First-principles data

formula	symmetry	system	method	remark	result
MnBr2·4H2O	P21/c, #14	-	r²SCAN+U+rVV10	-	mean Bader charge (Mn) 1.54 e; mean Bader charge (O) -1.26 e; mean Bader charge (H) 0.62 e; mean Bader charge (Br) -0.72 e
Ba2AgAuSb2	Pc	+0.5% uniaxial strain along [100]	SevenNet-0 (machine-learned potential)	without LO-TO splitting	top optical phonon 133 cm⁻¹
intermetallic Y4ScRu3	P4/mmm, #123	-	DFT-r2SCAN	-	highest vibration at Γ, without the longitudinal shift 217 cm⁻¹; lowest optical vibration -39 cm⁻¹
ordered Ba0.5Sr0.5TiN2	I-4, #82	-	DFT-r2SCAN	-	density 4.785 g/cm³; mean distance to the nearest neighbour 2.112 Å; lattice constant a 5.691 Å; lattice constant c 8.072 Å; mean distance from Ba to its 4 nearest neighbours 2.713 Å; mean distance from Sr to its 4 nearest neighbours 2.648 Å